Computed values

- CoOs on amorphous Al2O3: r2SCAN with HSE06 band edges (remark: a learned potential made the glass; doubtful) p-type barrier height 3.736 eV